{"formula": "Sr2MnFeO6", "sg": "Fm-3m", "case": "neutral O vacancy, O-rich", "xc": "r2SCAN+U", "formation energy [eV]": 0.34}
{"formula": "SnGe4STe4", "sg": "Cm", "case": "neutral Te vacancy (site 4 of 4), 30-atom cell, from the pure elements", "xc": "RPBE", "formation energy [eV]": 2.34}